Calculated properties

YbSi(001) in Cmcm, 7.7 Å thick film by DFT-PBEsol -> E_surf 1.1 J m-2